Computed values

Q: What does DD-r2SCANH give for CsRbAgBi (P21/m)?
A: The computed smallest direct gap is 1.621 eV.

Task: estimate the r²SCAN result for VCs3Te4 (No. 217).
Answer: hole mass (harmonic mean over directions) 1.087 m_e, elastic constant C11 25.17 GPa, elastic constant C12 3.49 GPa and elastic constant C44 -3.45 GPa

Task: estimate the GGA-PBEsol result for the (10-10) SnIrNp surface (No. 189) (slab thickness = 6.3 Å).
Answer: mean distance to the nearest neighbour 2.728 Å, distance between the film's outermost nuclei 4.881 Å and shortest distance between two atoms 2.659 Å

Task: estimate the HSE result for holes in La5B4N9 (No. 57).
Answer: Seebeck coefficient at 900 K (doping 1e+18 per cm³) 708 μV/K, Seebeck coefficient at 900 K (doping 1e+19 per cm³) 509 μV/K, Seebeck coefficient at 900 K (doping 1e+20 per cm³) 311 μV/K and Seebeck coefficient at 900 K (doping 1e+21 per cm³) 115 μV/K

Task: estimate the r2SCAN+rVV10 result for BaAgTe2Se4 (I-42m).
Answer: states at Fermi level with spin-orbit coupling 0.38 per eV per atom

Q: What does r2SCAN with spin–orbit coupling give for electrons in YBi2O4Br (P4/mmm)?
A: The highest power factor over relaxation time (300 K) is 2.4 ×10¹⁰ W/(m K² s), the highest power factor over relaxation time (600 K) is 6.5 ×10¹⁰ W/(m K² s) and the highest power factor over relaxation time (900 K) is 11 ×10¹⁰ W/(m K² s).

Task: estimate the r2SCAN+rVV10 result for PaTl3S4 (No. 65).
Answer: computed least direct gap with spin-orbit coupling 0.68 eV

Q: What does r²SCAN give for Pt3BiIn6 (No. 8) (remark: doubtful: the cells may differ in a second way, such as a distortion that only some of them made, so their differences needn't come from the stated change)?
A: The lattice constant a is 13.47 Å, the lattice constant b is 4.623 Å, the lattice constant c is 8.049 Å and the β of the conventional cell is 105.6 °.

Task: estimate the r²SCAN result for GaNd4SbS9 (No. 41) (remark: 4f levels left out).
Answer: energy above hull 0.0 meV/atom, density 4.92 g/cm³ and formation energy with spin-orbit coupling -1.796 eV/atom
When it is measured, the density is 5.057 g/cm³ (orthorhombic, X-ray density).

Task: estimate the r²SCAN result for Sr5Ag2In (I4/mcm).
Answer: magnetisation 0.012 T and spin polarisation at Fermi level 15 %

Q: What does MS1 give for Ti3NbC2N2 (P4mm) (on the lattice of Ti3VC2N2)?
A: The density of states within about 0.2 eV of the Fermi level is 0.345 states/eV per atom.

Task: estimate the r2SCAN+rVV10 result for C7H12Ag3N3O6S (No. 2).
Answer: formation energy -0.47 eV per atom

Task: estimate the r2SCAN+rVV10 result for Ba2TeS (R-3m).
Answer: vibrational free energy (50 K) 18 meV/atom, vibrational free energy (100 K) 11 meV/atom, vibrational free energy (200 K) -18 meV/atom, vibrational free energy (298 K) -59 meV/atom, vibrational free energy (600 K) -228 meV/atom and vibrational free energy (1000 K) -512 meV/atom

Q: What does r²SCAN give for CdH2P2O7 (No. 15)?
A: The electron density of states mass is 0.50 m_e, the effective density of conduction states at 300 K is 8.8e+18 per cm³, the distance to the next conduction band is 1.52 eV, the hole mass is 10 m_e, the hole density of states mass is 11 m_e and the effective density of valence states at 300 K is 9.1e+20 per cm³.

Q: What does r²SCAN give for SnPt3La (No. 99)?
A: The states at the Fermi level per eV per atom of its element (La 5d) is 0.41, the states at the Fermi level per eV per atom of its element (La 4f) is 0.068, the states at the Fermi level per eV per atom of its element (Pt 5d) is 0.17, the states at the Fermi level per eV per atom of its element (Sn 5s) is 0.055 and the states at the Fermi level per eV per atom of its element (Sn 5p) is 0.40.

Q: What does r2SCAN+rVV10 give for the hexagonal BeO(10-10)/cubic RbF(100) interface?
A: The work of separation is 0.553 J/m², the shortest distance across is 1.57 Å and the interface dipole is 2.38 eV.

Q: What does r2SCAN with HSE06 band edges give for a N dopant on an O site (NO) in W2Bi2O9 (No. 60) (8d site (0.09, 0.47, 0.99), growth conditions most favorable to the defect)?
A: The formation energy with Fermi level at valence band top (charge +3) is -0.29 eV, the formation energy with Fermi level at valence band top (charge +2) is 0.56 eV, the formation energy with Fermi level at valence band top (charge 0) is 3.31 eV and the formation energy with Fermi level at valence band top (charge -1) is 4.50 eV.

Q: What does HSE06 with spin–orbit coupling give for holes in SrCa2Te3 (Immm)?
A: The Seebeck coefficient at 900 K (doping 1e+18 per cm³) is 596 μV/K, the Seebeck coefficient at 900 K (doping 1e+19 per cm³) is 399 μV/K, the Seebeck coefficient at 900 K (doping 1e+20 per cm³) is 209 μV/K and the Seebeck coefficient at 900 K (doping 1e+21 per cm³) is 73 μV/K.

Q: What does r²SCAN give for LaYIrGe2 (C2/m)?
A: The reflectance (450 nm) is 41 %, the reflectance (550 nm) is 43 %, the reflectance (633 nm) is 46 % and the reflectance (650 nm) is 45 %.

Q: What does r²SCAN give for Ag2Cl2F (No. 9)?
A: The plasma frequency is 1.62 eV, the rms Fermi velocity is 1.94 ×10⁵ m/s, the resistivity times mean free path is 39.5 ×10⁻¹⁶ Ω m², the lowest plasma frequency is 1.20 eV, the highest plasma frequency is 1.99 eV and the resistivity times mean free path along best axis is 29.1 ×10⁻¹⁶ Ω m².

Q: What does GGA-PBEsol give for SnCoCuAg (No. 47) (strained +4.5% in shear between [010] and [100]) (remark: without LO-TO splitting)?
A: The highest zone-center phonon frequency is 232 cm⁻¹.

Task: estimate the r2SCAN+U result for NiTe6O13 (No. 148).
Answer: mean phonon frequency (Ni) 191 cm-1, mean phonon frequency (Te) 176 cm-1 and mean phonon frequency (O) 407 cm-1

Q: What does r2SCAN with spin–orbit coupling give for holes in BaPF7 (No. 2)?
A: The Seebeck coefficient at 300 K (doping 1e+18 per cm³) is 721 μV/K, the Seebeck coefficient at 300 K (doping 1e+19 per cm³) is 522 μV/K, the Seebeck coefficient at 300 K (doping 1e+20 per cm³) is 322 μV/K and the Seebeck coefficient at 300 K (doping 1e+21 per cm³) is 109 μV/K.

Q: What does r2SCAN+rVV10 give for Ag4ZrAs3 (No. 63)?
A: The volume is 18.3 Å³ per atom.

Q: What does HSE give for Zn2PN3 (Cmc21)?
A: The computed smallest direct gap is 4.991 eV.

Q: What does HSE give for AlGaHgSiAs4 (No. 82) (temperature: 300, grain: 50)?
A: The share of the heat-carrying phonons' scattering that is by four-phonon collisions at 300 K by the Boltzmann equation in HSE06 is 16.2 %, the free path beyond which half of the heat is carried at 300 K by the Boltzmann equation in HSE06 is 258.5 nm and the share of the lattice thermal conductivity in HSE06 at 300 K that is left in grains of 50 nm is 33 %.

Q: What does r2SCAN with HSE06 band edges give for an interstitial H atom (H_{i}) in Nb3HfO6 (No. 148) (defect formation energy minimized over growth conditions)?
A: The formation energy with Fermi level at valence band top (charge +1) is -0.49 eV.

Q: What does r2SCAN+rVV10 give for C24H20FeN10O2 (P-1)?
A: The elastic constant (C11) is 21.0 GPa, the elastic constant (C12) is 16.6 GPa, the elastic constant (C13) is 14.2 GPa, the elastic constant (C22) is 23.5 GPa, the elastic constant (C23) is 23.6 GPa and the elastic constant (C33) is 35.8 GPa.

Q: What does PBE+U give for EuMn4B4 (P42/n)?
A: The volume is 11.2 Å³ per atom.

Q: What does r2SCAN+rVV10 shifted to the HSE06 gap give for PbSnIBr3 (Cmcm)?
A: The refractive index at long wavelengths is 2.29, the electronic permittivity is 5.26, the refractive index at 589 nm is 2.46, the birefringence at long wavelengths is 0.069, the birefringence at 589 nm is 0.085 and the onset of direct absorption at 1 per μm is 2.68 eV.

Task: estimate the r2SCAN with spin–orbit coupling result for VRh4Zn3 (Pmmm).
Answer: orbital moments (spins along c, V) 0.001 μB

Q: What does r²SCAN give for SnFe5 (No. 12)?
A: The resistivity times mean free path along worst axis is 13.1 ×10⁻¹⁶ Ω m² and the spin polarisation of current is 61 %.